rhombohedral SrSn2As2(0001)/β-YSF(0001) stack
functional: r²SCAN+rVV10
remark: this method failed a lab check: work of separation
work of separation: 0.39 J/m²

Lu2PbBr2 in R-3m, #166
functional: r²SCAN+D3(BJ)
volume: 30 Å³/atom

CdHg2ZnTe4 in I-4, +1.6% biaxial strain in the (001) plane
functional: Stillinger-Weber (force field)
volume: 33 Å³/atom

Ag7Ga2 in P-31m, #162
functional: r²SCAN
colour CIELAB (L*): 90
colour CIELAB (a*): 2
colour CIELAB (b*): 2
colour CIELAB (C*): 3

Mg3WRh4 in I4/mmm
functional: r²SCAN
colour CIELAB (L*): 78
colour CIELAB (a*): 0.00
colour CIELAB (b*): 2
colour CIELAB (C*): 2

ZrNiGe in Pnma, #62, +1% uniaxial strain along [100]
functional: r²SCAN
density of states within about 0.4 eV of the Fermi level: 0.424 states/eV per atom
energy relative to the unstrained cell: 0.989 meV/atom
uniaxial stress, positive in tension: 2.112 GPa

Zr8Si(101) surface in I4/mmm, #139, 3 Zr termination above 3 Zr
functional: r²SCAN
work function: 3.5 eV

HfVInC in P63mc, #186
functional: r²SCAN
volume: 16 Å³/atom

Ta0.722Nb0.278Si2 in P6222, #180, random-alloy phase
functional: r²SCAN
formation energy: -0.5 eV/atom

Ti3Nb2Sn in Cmmm, #65
functional: r²SCAN
volume: 18 Å³/atom

hexagonal Hf2S(0001)/hexagonal WSe2(0001) stack
functional: r²SCAN+rVV10
remark: this method failed a lab check: work of separation
work of separation: 1.81 J/m²

Li4GeRuO6 in C2, #5
functional: r²SCAN
energy above hull: 12 meV/atom
cohesive energy: 4.71 eV/atom
density: 4.67 g/cm³

PrPoCl in P4/nmm, #129
functional: r²SCAN+rVV10
electron density of states mass: 0.45 m_e
effective density of conduction states at 300 K: 7.5e+18 per cm³
distance to the next conduction band: 1.00 eV
hole mass: 0.37 m_e
hole density of states mass: 0.87 m_e
effective density of valence states at 300 K: 2e+19 per cm³

KLaTe4 in P4/nbm
functional: r²SCAN+rVV10
nearest neighbours (Te–Te): 2.79 Å
nearest neighbours (La–Te): 3.33 Å
nearest neighbours (K–Te): 3.62 Å

Sr2Ni2Si5Ge in Amm2, #38, at 6 GPa
functional: r²SCAN
longest distance from Si to its first shell of neighbours: 2.510 Å
change in volume: -5.511 %

Sc3BiAsO in P21/m
functional: r²SCAN
electrons per atom (filled shells, Sc 3d): 1.7
band centre from the Fermi level (filled shells, Sc 3d): -3.17 eV
electrons per atom (filled shells, Bi 6s): 1.7
band centre from the Fermi level (filled shells, Bi 6s): -11.38 eV
electrons per atom (filled shells, Bi 6p): 4.1
band centre from the Fermi level (filled shells, Bi 6p): -2.78 eV